[PBEsol] MgHfO3 (R32): zero-frequency electronic refractive index (directional average) = 2.005, extraordinary minus ordinary refractive index = 0.104